* F-43m GaP(110) on Fm-3m GeTe(100): r2SCAN+rVV10 W<sub>sep</sub> 0.565 J m⁻², minimum atom–atom distance between film and substrate 2.43 Å, interface dipole 0.291 eV
* CsBaPuBr6 in P-31c: r2SCAN+U VBM-referenced center of mass of the occupied Pu 5f partial DOS -0.56 eV, occupation n_4p per Br atom 5.5, VBM-referenced center of mass of the occupied Br 4p partial DOS -1.89 eV